Calculated properties

Compound  Symmetry  System  Functional  Remark  Result
V3Se2 (vanadium selenide)  I4/mmm  -  r²SCAN+rVV10  -  lowest optical phonon at the zone centre (negative if imaginary) 56.95 cm⁻¹
Ce1 Na8 O18 Si6  R-3m  negative charge carriers (e⁻)  r²SCAN+SOC  The undoped crystal's own electrons and holes change the coefficient by 10 μV/K or more up to 10¹⁸ per cm³ at 900 K, and the second set's often at heavier doping and lower temperature too. Those values hang on the gap, and on giving electrons and holes the same relaxation time. r2SCAN usually makes a gap too narrow. HSE06 gives these bands a gap of 3.84 eV; The electrons are so heavy that they may hop rather than move in bands, which the calculation assumes  Seebeck coefficient at 600 K (doping 1e+18 per cm³) -787 μV/K; Seebeck coefficient at 600 K (doping 1e+19 per cm³) -588 μV/K; Seebeck coefficient at 600 K (doping 1e+20 per cm³) -391 μV/K; Seebeck coefficient at 600 K (doping 1e+21 per cm³) -201 μV/K
InS (indium sulfide)  Pnnm  Br(S), growth conditions most conducive to defect formation  r²SCAN with HSE06 band edges  further charges may be stable  formation energy with Fermi level at valence band top (charge +1) -0.89 eV
BiMgVO5 (bismuth magnesium vanadium oxide)  P21/c  300 K  r2SCAN  -  cubic forces at classical thermal displacements percent of harmonic 14; four phonon percent of heat carrying phonons scattering 7; tunnelling percent of conductivity 14
Al2 Ca4 O11 Si2  C2  -  HSE06  -  calculated least direct gap 6.61 eV
Ba6 F1 H12 N1 Ru2  P4/mnc  -  r2SCAN  -  energy of formation -0.9 eV per atom
Ba-La-Rh compound BaLa2Rh  R-3m  -  r2SCAN  -  density 5.30 g/cm³
MnInCr4S8 (manganese indium chromium sulfide)  F-43m  (111) slab, outermost layer a half layer of Cr, subsurface Mn  r2SCAN  -  work function 4.4 eV
Be1 Ga2 Ge1 N4  I-42m  temperature: 300  r²SCAN+rVV10  -  lattice thermal conductivity along c at 300 K by the Boltzmann equation in r2SCAN 88.38 W/(m K); rise in the lattice thermal conductivity in r2SCAN with dispersion forces at 300 K with one isotope of each element 15.5 %
Ni-Ir-Zn compound Ni5IrZn6  Cmmm  193Ir Mössbauer parameters  r2SCAN  -  isomer shift against Ir metal (Ir) -0.59 mm/s
NaYFe2C4 (sodium yttrium iron carbide)  Amm2  double counting: fixed, bands: r2scan, kelvin: 600  r²SCAN+DMFT at 600 K with a fixed double counting  -  magnetic ions' share of the states at the poorer edge of the gap by DMFT, taken as 0 if there is no gap or a wide band sets it 0.00 %
ZrTe (zirconium telluride)  P-6m2  -  r2SCAN  -  energy of formation -1.0 eV per atom
Sr-Au-In compound Sr2Au7In  P-4m2  -  r2SCAN  -  states at Fermi level with spin-orbit coupling 0.40 per eV per atom
La2 O2 Sc4 Si3  I4/mmm  -  r2SCAN  -  energy of formation -1.7 eV per atom
Sr2MnWO6 (strontium manganese tungsten oxide)  C2/m  -  r²SCAN+U  -  bulk over shear modulus 2.61; longitudinal sound speed 5.68 km/s; transverse sound speed 2.86 km/s; mean sound speed 3.21 km/s; Debye temperature 407 K; minimum lattice thermal conductivity 1.1 W/(m K)
C1 N2 Nd2 O2  P-3m1  -  r²SCAN shifted to the HSE06 gap  -  refractive index at 589 nm (across c) 1.89; refractive index at 589 nm (along c) 2.22